DFT results

Li2HfSe3 (space group C2/m) was studied in r²SCAN+rVV10, where its bulk modulus equals 46 GPa.
La2CuZn4Ge3 (space group P-4m2) was studied in DFT (r2SCAN), where its mean interband ε2 from 800 to 2500 nm equals 28.
Within r²SCAN with HSE06 band edges, Sn_{Zr} in monoclinic ZrO2 (remark: further charges may be stable) is found to have a transition level above valence band (0/-2) of 4.38 eV and a transition level below conduction band (0/-2) of 0.82 eV.
Within HISS, La2O2Te (space group I4/mmm) (single point on the r2SCAN geometry) is found to have a calculated least direct gap of 3.36 eV.
KSmSe4 (space group P4/nbm) was studied in r²SCAN+rVV10, where its nearest neighbours (Se–Se) equals 2.40 Å, its nearest neighbours (Sm–Se) equals 3.02 Å and its nearest neighbours (K–Se) equals 3.39 Å.
Within DFT (r2SCAN), Mn5FeCo6 (space group Cmmm) is found to have a swelling on filling with N of 12.1 %, a mean binding energy of N in the voids of 0.42 eV, a N atoms taken up per formula unit of 2, an energy above rivals once filled with N of 129 meV per atom and a size of the change of volume for each N atom added of 8.33 Å³.
Cu6ZnGe (space group P-6m2) was studied in DFT (r2SCAN), where its plasma energy equals 7.0 eV, its root mean square Fermi speed equals 0.88 ×10⁶ m/s, its coupling weighted logarithmic mean phonon energy equals 15 meV, its coupling weighted root mean square phonon energy equals 17 meV, its lambda times mean square phonon energy equals 88 meV² and its phonon energy below which half of lambda lies equals 15 meV.
CaMg2Se3 (space group Immm) (at 300 K) was studied in DFT (r2SCAN), where its lattice thermal conductivity within one 100 nm grain (a) equals 2.5 W/(m K), its lattice thermal conductivity within one 100 nm grain (b) equals 2.3 W/(m K) and its lattice thermal conductivity within one 100 nm grain (c) equals 1.9 W/(m K).